Simulation summary

According to r2SCAN+rVV10, Hg2ZnTeSe2 in I-4m2 has a net magnetic moment of 0.00 μB/formula unit.

According to r2SCAN+rVV10, Li2GaB2 in R-3m has a net magnetic moment of 0.00 μB per formula unit.

At the r2SCAN level, FeNi6 in R-3m (remark: another spin order may be lower) shows a magnetic moment per formula unit of 7.12 μB.

According to SCAN, L21 NbCo2Al has a magnetic moment of 2.0 μB per formula unit.

At the r2SCAN+rVV10 level, NaSmS2 in I4_1/amd (remark: 4f moments left out) shows a total spin moment per formula unit of 0.00 μB.

According to r2SCAN+rVV10, Ra2Ba4Au3Sb3 in P-3m1 has a net moment per formula unit of 0.00 μB.

According to HSE06, RuRhCo in I4mm (remark: doubtful; another spin order may be lower) has a net magnetic moment of 3.44 μB/formula unit.

According to r2SCAN, SiSe in Cmc21 has a net moment of 0.00 μB/formula unit.

According to r2SCAN, SrY5As4 in R-3m (remark: the magnetic order is undecided) has a total magnetic moment of 0.26 μB/formula unit.

At the r2SCAN level, GdHf16Ta(CN2)9N18 in P3 (remark: the magnetic order is undecided) shows a magnetic moment per formula unit of 7.00 μB.

According to PBEsol, Cs2PuBr3Cl3 in P1 (remark: another spin order may be lower) has a total magnetic moment of 4.00 μB per formula unit.

According to r2SCAN+U, CsCoF3 in C2/m has a total spin moment per formula unit of 0.00 μB.

According to LDA, Cs2MnCl6 in Fm-3m (remark: other calculations of this phase find no net moment) has a total spin moment of 3.00 μB/formula unit.

At the HSEsol level, TlYS2 in R-3m shows a total spin moment of 0.00 μB per formula unit.

At the PBE level, KCuMnS2 in Cccm shows a net magnetisation of 0.00 μB per formula unit.

According to r2SCANh, La3GaO6 in Cmc2_1 has a total magnetization per formula unit of 0.00 μB.

At the LDA level, Co2FeSi in Fm-3m shows a magnetic moment of 5.13 μB/formula unit.

At the r2SCAN+U+rVV10 level, MnNbI4 in P-3m1 shows a magnetic moment of 0.00 μB per formula unit.

At the r2SCAN level, Zr2Ga in I4/mcm shows a magnetic moment of 0.00 μB per formula unit.

According to HSE06, ScCo3B in Pm-3m has a net magnetic moment of 4.97 μB per formula unit.

According to r2SCAN, ZrRhAs in F-43m has a total magnetic moment of 0.00 μB/formula unit.

According to r2SCAN, Hf3Ti2GeO12 in I4_1/a has a total magnetization per formula unit of 0.00 μB.

According to r2SCAN+rVV10, Lu3Se4 in I4/mmm has a total magnetization per formula unit of 0.00 μB.

According to HSE06, cubic lanthana in Ia-3 has a total spin moment of 0.00 μB per formula unit.

At the HSE06+D3 level, GeS (germanium monosulfide) in P6_3mc shows a magnetic moment of 0.00 μB per formula unit.

According to r2SCAN, RbFe4Sb12 in Im-3 has a net magnetic moment of 0.00 μB/formula unit.

According to r2SCAN+U+rVV10, PbMnInBr5 in C2/c has a total spin moment of 0.00 μB per formula unit.

According to r2SCAN, Ni4ZnO8 in R-3m (remark: other calculations of this phase find no net moment) has a net moment of 1.94 μB/formula unit.

According to r2SCAN, Y2Mg4Ga2Si in Pmc21 has a net moment per formula unit of 0.00 μB.

At the PBEsol level, K6AlO3 in P-1 shows a net moment per formula unit of 0.00 μB.

At the PBE level, LuHBr2 in P6_3/mmc shows a total magnetic moment of 0.00 μB/formula unit.

At the r2SCAN level, spinel Y2CdSe4 shows a magnetic moment per formula unit of 0.00 μB.